formula & space group & system & theory & result \\
\hline
AuAgBr6 & P312 & - & r²SCAN & mean atomic volume 27.9 Å³ per atom \\
Y2AgGe3 & Fmmm & - & r²SCAN & electronic density of states at the Fermi level N(E$_{F}$) 0.25 per eV per atom \\
Heusler Pd2HfAl & Fm-3m & - & HSE & mean atomic volume 16.3 Å³ per atom \\
orthorhombic F10 In3 Tl1 & Pmma, No. 51 & electrons as charge carriers & r2SCAN + SOC & Seebeck coefficient S at T = 300 K and doping concentration 1e+18 cm⁻³ -537 uV/K; Seebeck coefficient S at T = 300 K and doping concentration 1e+19 cm⁻³ -340 uV/K; Seebeck coefficient S at T = 300 K and doping concentration 1e+20 cm⁻³ -159 uV/K; Seebeck coefficient S at T = 300 K and doping concentration 1e+21 cm⁻³ -35 uV/K \\